Computed values

Ba2Ag3InAl4 [P-4m2], neutral Ba-site vacancy (V_{Ba}), 30-atom cell by r2SCAN meta-GGA => density of states within about 0.4 eV of the Fermi level 0.521 states/eV per atom
Ti2CoPtNi2Zn2 [C222] by DFT (PBEsol) => density of states within about 0.4 eV of the Fermi level 0.497 states/eV per atom, shear modulus (Hill average) 76.24 GPa, Young's modulus (Hill average) 202.3 GPa, highest zone-centre vibration of the computed cell 314.8 cm⁻¹, energy of mixing from TiPtNiZn and TiCoNiZn in the I-4m2 structure 13.19 meV/atom, Poisson's ratio (Hill average) 0.327
SrMo8C9 [R3m], far pair by HSE12 => density of states within about 0.4 eV of the Fermi level 0.314 states/eV per atom
Ta12Cu3Ni [I4/mmm] by HSE12s => density of states within about 0.4 eV of the Fermi level 0.722 states/eV per atom
TaMo3Ru10Co2 [I4/mmm], at 2.5 GPa by N12 => density of states within about 0.4 eV of the Fermi level 1.011 states/eV per atom
Li2Cu3Ni3 [Fmmm] by HSE06 hybrid DFT => density of states within about 0.4 eV of the Fermi level 0.363 states/eV per atom, highest zone-centre vibration of the computed cell 441.2 cm⁻¹
cerium disulfide [P4/nmm] by optB86b-vdW => density of states within about 0.4 eV of the Fermi level 2.690 states/eV per atom
Ba3ScNb2O9 [P-3m1], neutral Ba-site vacancy (V_{Ba}) (site 1 of 2), 30-atom cell by DFT (PBEsol) => density of states within about 0.4 eV of the Fermi level 0.000 states/eV per atom
Si4C [I4_1/amd], Ge-for-Si substitution (Ge_{Si}) (next to 2 C), 1 in 40 by r2SCAN meta-GGA => density of states within about 0.4 eV of the Fermi level 0.081 states/eV per atom
CoNi3V2Si6 [Fmm2] by AM05 => density of states within about 0.4 eV of the Fermi level 0.552 states/eV per atom, energy of mixing from Co2VSi3 and Ni2VSi3 in the P-4m2 structure -18.24 meV/atom
NbWV2O8 [Cm], Cl-for-O substitution (Cl_{O}) (site 4 of 8), 1 in 24 by DFT (PBEsol) (remark: doubtful: the cell isn't fully relaxed) => density of states within about 0.4 eV of the Fermi level 0.454 states/eV per atom, spin polarisation near the Fermi level 51.81 %, net spin moment of the cell 13.96 μB, largest spin moment on one atom 1.630 μB
Sn3Cd3Se2Te4 [Cm] by r2SCAN+rVV10 => density of states within about 0.4 eV of the Fermi level 0.166 states/eV per atom
Mn5Si3-type Zr5Si3, Bi-for-Zr substitution (Bi_{Zr}) (8-fold site), 5% Bi by rev-vdW-DF2 => density of states within about 0.4 eV of the Fermi level 0.582 states/eV per atom
Pd12AuBi3 [P4/mmm], Ni substituting for Pd (site 2 of 5), 1 in 24 by BEEF-vdW => density of states within about 0.4 eV of the Fermi level 0.589 states/eV per atom
Ti6VRh5 [C2/m] by r2SCAN meta-GGA => density of states within about 0.4 eV of the Fermi level 0.850 states/eV per atom
SrPdIn4 [Cmcm] by DFT (PBEsol) => density of states within about 0.4 eV of the Fermi level 0.384 states/eV per atom, shear modulus (Hill average) 27.15 GPa, Young's modulus (Hill average) 70.49 GPa, Poisson's ratio (Hill average) 0.298, longitudinal speed of sound in a polycrystal 3.537 km/s, transverse speed of sound in a polycrystal 1.897 km/s
Nb4Ru4CN3 [I4mm] by r2SCAN+rVV10 => density of states within about 0.4 eV of the Fermi level 0.602 states/eV per atom
TiAl2 [P6_3/mmc], on the lattice of ScAl2 by r2SCAN meta-GGA (remark: doubtful: the average over energy may be far from the value at the Fermi level itself, and can even change the other way) => density of states within about 0.4 eV of the Fermi level 0.509 states/eV per atom
FeIr6Ga5 [C2/m] by optB88-vdW => density of states within about 0.4 eV of the Fermi level 0.610 states/eV per atom, spin polarisation near the Fermi level -41.98 %, largest spin moment on one atom 3.146 μB
Hf5ZrTi2N4 [P1], B substituting for N (next to 3 Hf, 2 Ti and 1 Zr), 1 in 12 by WC => density of states within about 0.4 eV of the Fermi level 0.486 states/eV per atom
CoCu2Sb8 [P-1] by DFT (PBEsol) => density of states within about 0.4 eV of the Fermi level 0.438 states/eV per atom
PdAu2Cu4Sn5 [P3m1], neutral Sn-on-Cu antisite (Sn_{Cu}) (site 1 of 4), 36-atom cell by r2SCAN meta-GGA => density of states within about 0.4 eV of the Fermi level 0.384 states/eV per atom
Ta8Nb5 [P-1], neutral Ta vacancy (site 3 of 4), 26-atom cell by r2SCAN meta-GGA => density of states within about 0.4 eV of the Fermi level 1.283 states/eV per atom
B2Al4N3As3 [Cm] by r2SCAN meta-GGA => density of states within about 0.4 eV of the Fermi level 0.169 states/eV per atom